LiLu2RuO6 (space group P2_1/c, No. 14)
functional: DFT (r2SCAN)
unit-cell volume (20 atoms): 217.6 Å³
volume per atom: 10.88 Å³

TiTa6Nb5 (space group Immm, No. 71)
functional: DFT (r2SCAN)
unit-cell volume: 430.8 Å³
number of atoms in the cell: 24

Ba10Sr6Ca (space group P-31m, No. 162)
functional: DFT (r2SCAN)
unit-cell volume (Z = 1): 1073 Å³

Y2In3BN6 (space group Cm, No. 8)
functional: PET-OMat-S (machine-learned potential)
unit-cell volume (Z = 2): 358.4 Å³